Calculated properties

Q: What does r2SCAN give for Sc4TiCu5 (space group P4/mmm)?
A: The unscreened Drude plasma energy is 4.53 eV, the lowest principal unscreened plasma frequency is 3.44 eV, the lowest bulk plasmon energy is 13.22 eV, the localized surface plasmon resonance quality factor −ε1/ε2 at 633 nm is 0.34, the solar absorptance αs (opaque) is 41 % and the visible light transmittance of a 10 nm film is 49 %.

Task: estimate the r2SCAN result for ZrFe4Pt (space group F-43m).
Answer: unscreened Drude plasma energy 2.98 eV, lowest bulk plasmon energy 16.06 eV, localized surface plasmon resonance quality factor −ε1/ε2 at 633 nm 0.18, solar absorptance αs (opaque) 38 %, visible light transmittance of a 10 nm film 19 % and avg. Im ε_inter for λ from 800 to 2500 nm 49

Q: What does r2SCAN give for SrIrGa6 (space group P4/mmm)?
A: The unscreened Drude plasma energy is 5.23 eV, the lowest principal unscreened plasma frequency is 4.10 eV, the lowest bulk plasmon energy is 14.09 eV, the localized surface plasmon resonance quality factor −ε1/ε2 at 633 nm is 0.46, the solar absorptance αs (opaque) is 36 % and the visible light transmittance of a 10 nm film is 29 %.

Task: estimate the r2SCAN result for Sc2IrAl3 (space group P63/mmc).
Answer: unscreened Drude plasma energy 2.17 eV, lowest principal unscreened plasma frequency 1.68 eV, lowest bulk plasmon energy 17.14 eV, solar absorptance αs (opaque) 45 %, visible light transmittance of a 10 nm film 23 % and hyperbolic bandwidth 0.00 eV

Q: What does r2SCAN give for type-I clathrate Ba4Si23?
A: The unscreened Drude plasma energy is 1.75 eV, the lowest bulk plasmon energy is 14.00 eV, the solar absorptance αs (opaque) is 54 %, the visible light transmittance of a 10 nm film is 50 % and the avg. Im ε_inter for λ from 800 to 2500 nm is 25.

Task: estimate the r2SCAN result for YPdSi2 (space group Pnma).
Answer: unscreened Drude plasma energy 3.49 eV, lowest principal unscreened plasma frequency 3.02 eV, lowest bulk plasmon energy 16.38 eV, solar absorptance αs (opaque) 48 %, visible light transmittance of a 10 nm film 24 % and hyperbolic bandwidth 0.00 eV

Task: estimate the r2SCAN result for Ta5AlSi2 (space group I4/mcm).
Answer: unscreened Drude plasma energy 2.70 eV, lowest principal unscreened plasma frequency 2.50 eV, lowest bulk plasmon energy 20.62 eV, solar absorptance αs (opaque) 44 %, visible light transmittance of a 10 nm film 24 % and hyperbolic bandwidth 0.00 eV

Q: What does r2SCAN give for Ti4GaGeN2 (space group P-6m2)?
A: The unscreened Drude plasma energy is 4.09 eV, the lowest principal unscreened plasma frequency is 2.85 eV, the lowest bulk plasmon energy is 15.86 eV, the solar absorptance αs (opaque) is 43 %, the visible light transmittance of a 10 nm film is 21 % and the hyperbolic bandwidth is 0.00 eV.

Q: What does r2SCAN give for AuCu3-type LaTl3?
A: The unscreened Drude plasma energy is 5.66 eV, the lowest bulk plasmon energy is 10.88 eV, the localized surface plasmon resonance quality factor −ε1/ε2 at 633 nm is 1.2, the solar absorptance αs (opaque) is 27 %, the visible light transmittance of a 10 nm film is 31 % and the avg. Im ε_inter for λ from 800 to 2500 nm is 44.

Task: estimate the r2SCAN result for PuNiAs (space group P63/mmc).
Answer: unscreened Drude plasma energy 1.57 eV, lowest bulk plasmon energy 15.27 eV, solar absorptance αs (opaque) 53 %, visible light transmittance of a 10 nm film 31 %, hyperbolic bandwidth 0.00 eV and avg. Im ε_inter for λ from 800 to 2500 nm 20

Task: estimate the r2SCAN result for CaY4Se5 (space group I4/m).
Answer: unscreened Drude plasma energy 5.06 eV, lowest principal unscreened plasma frequency 4.70 eV, lowest bulk plasmon energy 2.40 eV, extent of the optically clear region above the plasmon energy 0.04 eV, localized surface plasmon resonance quality factor −ε1/ε2 at 633 nm 2.0 and solar absorptance αs (opaque) 36 %

Task: estimate the r2SCAN result for Ba3LaO4 (space group C2/m).
Answer: unscreened Drude plasma energy 3.52 eV, lowest principal unscreened plasma frequency 3.37 eV, lowest bulk plasmon energy 1.78 eV, extent of the optically clear region above the plasmon energy 2.67 eV, solar absorptance αs (opaque) 56 % and visible light transmittance of a 10 nm film 96 %

Task: estimate the r2SCAN result for CoRh2Al8 (space group Immm).
Answer: unscreened Drude plasma energy 3.71 eV, lowest principal unscreened plasma frequency 3.20 eV, lowest bulk plasmon energy 17.79 eV, solar absorptance αs (opaque) 46 %, visible light transmittance of a 10 nm film 24 % and hyperbolic bandwidth 0.00 eV

Q: What does r2SCAN give for NbWFe4 (space group F-43m)?
A: The unscreened Drude plasma energy is 3.50 eV, the lowest bulk plasmon energy is 20.67 eV, the solar absorptance αs (opaque) is 38 %, the visible light transmittance of a 10 nm film is 14 % and the avg. Im ε_inter for λ from 800 to 2500 nm is 54.

Q: What does r2SCAN give for Sc5Mg2Ni2Cu (space group P4/mbm)?
A: The unscreened Drude plasma energy is 2.80 eV, the lowest principal unscreened plasma frequency is 2.31 eV, the lowest bulk plasmon energy is 12.59 eV, the localized surface plasmon resonance quality factor −ε1/ε2 at 633 nm is 0.31, the solar absorptance αs (opaque) is 40 % and the visible light transmittance of a 10 nm film is 32 %.

Task: estimate the r²SCAN+rVV10 result for V2CTe2 (space group P-3m1).
Answer: unscreened Drude plasma energy 2.27 eV, lowest principal unscreened plasma frequency 0.80 eV, lowest bulk plasmon energy 6.57 eV, solar absorptance αs (opaque) 50 %, visible light transmittance of a 10 nm film 29 % and hyperbolic bandwidth 0.00 eV

Task: estimate the r2SCAN result for Zn3Ga2Al3 (space group Cmcm).
Answer: unscreened Drude plasma energy 8.03 eV, lowest principal unscreened plasma frequency 6.87 eV, lowest bulk plasmon energy 13.94 eV, localized surface plasmon resonance quality factor −ε1/ε2 at 633 nm 0.92, solar absorptance αs (opaque) 15 % and visible light transmittance of a 10 nm film 8 %

Q: What does r2SCAN give for LaNiIn (space group Pnma)?
A: The unscreened Drude plasma energy is 2.48 eV, the lowest principal unscreened plasma frequency is 2.01 eV, the lowest bulk plasmon energy is 12.23 eV, the solar absorptance αs (opaque) is 42 %, the visible light transmittance of a 10 nm film is 20 % and the hyperbolic bandwidth is 0.00 eV.

Task: estimate the r2SCAN result for SrPd8P2 (space group C2/m).
Answer: unscreened Drude plasma energy 3.82 eV, lowest principal unscreened plasma frequency 2.92 eV, localized surface plasmon resonance quality factor −ε1/ε2 at 633 nm 0.22, solar absorptance αs (opaque) 39 %, visible light transmittance of a 10 nm film 26 % and hyperbolic bandwidth 0.00 eV

Q: What does r2SCAN give for BaPdIn (space group Pbcm)?
A: The unscreened Drude plasma energy is 2.76 eV, the lowest principal unscreened plasma frequency is 1.24 eV, the lowest bulk plasmon energy is 9.34 eV, the localized surface plasmon resonance quality factor −ε1/ε2 at 633 nm is 0.47, the solar absorptance αs (opaque) is 42 % and the visible light transmittance of a 10 nm film is 34 %.

Task: estimate the r2SCAN result for BaAg3Si (space group I4mm).
Answer: unscreened Drude plasma energy 3.43 eV, lowest principal unscreened plasma frequency 3.22 eV, lowest bulk plasmon energy 10.04 eV, localized surface plasmon resonance quality factor −ε1/ε2 at 633 nm 0.05, solar absorptance αs (opaque) 46 % and visible light transmittance of a 10 nm film 24 %

Q: What does r2SCAN give for MgPtZn4 (space group P6/mmm)?
A: The unscreened Drude plasma energy is 7.10 eV, the lowest principal unscreened plasma frequency is 5.74 eV, the lowest bulk plasmon energy is 13.03 eV, the localized surface plasmon resonance quality factor −ε1/ε2 at 633 nm is 0.65, the solar absorptance αs (opaque) is 28 % and the visible light transmittance of a 10 nm film is 20 %.

Q: What does r2SCAN give for MgHfAu2 (space group Fm-3m)?
A: The unscreened Drude plasma energy is 6.08 eV, the lowest bulk plasmon energy is 12.04 eV, the localized surface plasmon resonance quality factor −ε1/ε2 at 633 nm is 0.63, the solar absorptance αs (opaque) is 38 %, the visible light transmittance of a 10 nm film is 47 % and the avg. Im ε_inter for λ from 800 to 2500 nm is 25.

Q: What does r2SCAN give for HfZrRuRh (space group F-43m)?
A: The unscreened Drude plasma energy is 5.25 eV, the lowest bulk plasmon energy is 12.07 eV, the localized surface plasmon resonance quality factor −ε1/ε2 at 633 nm is 0.01, the solar absorptance αs (opaque) is 43 %, the visible light transmittance of a 10 nm film is 34 % and the avg. Im ε_inter for λ from 800 to 2500 nm is 28.